[r2SCAN] ScHf5N4 [C2/m], dilute Ru solute: heat of solution of Ru on Hf's site = 1.80 eV, heat of solution of Ru on Hf's site at saturation = 3.40 eV, change of volume by one atom of Ru on Hf's site = -6.3 Å³